First-principles data

DFT (r2SCAN) gives Be₂BN (P3̄m1, trigonal) a magnetic moment of 0.00 μB per formula unit.

r2SCAN+rVV10 gives MnNbTe₄ (manganese niobium telluride) (P2/m, monoclinic) a magnetic moment of 4.1 μB per formula unit.

revTPSS predicts that YMnO₃ (yttrium manganate) (P6₃cm, hexagonal) has a magnetic moment of 1.33 μB per formula unit.

DFT (r2SCAN) predicts that CsNi₂Se₂ (cesium nickel selenide) (Cmmm, orthorhombic) has a magnetic moment of 0.00 μB per formula unit.